Computed values

GeTe (space group P3m1, No. 156) | DFT-HSE06 | theoretical bandgap: 0.00 eV [experiment: GeTe (amorphous): optical gap = 0.7 eV (298 K, Tauc gap)]
Al2ScGeNO (space group R-3m, No. 166) | DFT-r2SCAN | formation enthalpy: -1.46 eV atom⁻¹
NbTa5 (space group Cmmm, No. 65) | DFT-r2SCAN | ρ × λ (worst axis): 5.51 ×10⁻¹⁶ Ω m²
Sn2Sc6Si (space group P31m, No. 157), niobium substitutional on scandium (12-fold site), 1/18 substitution | optB88-vdW | density of electronic states g(E) within roughly 0.4 eV on either side of the Fermi level: 1.288 states/eV per atom
Fddd Ag2SeO4(001) on R-3m RbHoO2(0001) | r2SCAN+rVV10 with HSE06 band edges (remark: 4f levels left out) | VBM of Ag2SeO4 relative to RbHoO2: -0.99 eV | CBM of Ag2SeO4 relative to RbHoO2: -4.02 eV
ordered Hf0.5Ti0.5S2 (space group Pmn21, No. 31) | MACE-MPA-0 (machine-learned potential) | cell volume per atom: 22.3 Å3/atom
CsSrFe3O6 (space group P21) | r2SCAN+U | resultant moment per magnetic site with spin orientations relaxed: 0.00 Bohr magnetons
crystalline TiN–a-Al2O3 interface, with 2 O/nm² at the interface | r2SCAN with HSE06 band edges (remark: a learned potential made the glass; doubtful) | φBp: 3.692 eV
SnAu3La (space group Cmcm, No. 63) | DFT-r2SCAN | n(Sn 5s) per atom summed over filled states: 1.7 | normalized first moment of the occupied Sn 5s projected density of states about EF: -6.96 eV | n(Sn 5p) per atom summed over filled states: 2.7 | normalized first moment of the occupied Sn 5p projected density of states about EF: -3.46 eV
WTi2O6 (space group C2/m, No. 12) | r2SCAN+U | valence band effective density of states Nv at 300 K: 9.9e+18 cm^-3 | VB1–VB2 splitting in the spin channel of the VBM: 0.80 eV | separation of the valence-band edges of the two spin channels: 2.22 eV
rock-salt TiC (space group Fm-3m), -1% uniaxial strain along [111] | DFT-r2SCAN | lowest Γ-point phonon frequency excluding acoustic modes (imaginary reported as negative): 509.2 cm^-1
Sr6Te3SeS2 (space group C2/m) | r2SCAN+rVV10 | modulus of rigidity: 27.9 GPa | Young's modulus E: 68.8 GPa | Poisson's coefficient ν: 0.23 | calculated density: 4.49 g cm⁻³ | incompressibility K: 43.0 GPa | Ranganathan–Ostoja-Starzewski anisotropy index: 0.70
ordered In0.25Al0.75Sb (space group P-43m, No. 215), electrons | r2SCAN+SOC (remark: The undoped crystal's own electrons and holes change the coefficient by 10 μV/K or more up to 10¹⁸ per cm³ at 900 K, and the second set's often at heavier doping and lower temperature too. Those values hang on the gap, and on giving electrons and holes the same relaxation time. r2SCAN usually makes a gap too narrow. HSE06 gives these bands a gap of 1.27 eV) | maximum PF/τ at 300 K: 19 ×10¹⁰ W/(m K² s) | maximum PF/τ at 600 K: 62 ×10¹⁰ W/(m K² s) | maximum PF/τ at 900 K: 110 ×10¹⁰ W/(m K² s)
ThCoSiC (space group P4/nmm) | DFT-r2SCAN | Th 6d partial density of states at the Fermi level per eV per Th atom: 0.40 | Th 5f partial density of states at the Fermi level per eV per Th atom: 0.21 | Co 3d partial density of states at the Fermi level per eV per Co atom: 0.51 | Si 3p partial density of states at the Fermi level per eV per Si atom: 0.15 | C 2p partial density of states at the Fermi level per eV per C atom: 0.22
CdZrWO6 (space group P42nm) | DFT-r2SCAN | E_hull: 86 meV per atom | cohesion energy: 6.08 eV atom⁻¹ | calculated density: 7.05 g cm⁻³ | formation energy E_f calculated with spin–orbit coupling (SOC): -2.539 eV atom⁻¹
NdHI2 (space group P63/mmc, No. 194) | rVV10 | a: 4.157 Å | unit-cell edge length c: 15.36 Å | calculated density: 5.766 g cm⁻³ | mean nearest-neighbour distance: 2.819 Å | shortest I–X distance (X in the first shell): 3.239 Å | d_max from I to its first coordination shell: 3.239 Å